Calculated properties

With r2SCAN, we obtain for BaHfAs2O8 [P-3m1] (on the lattice of BaHfV2O8) a bulk modulus of 64 GPa.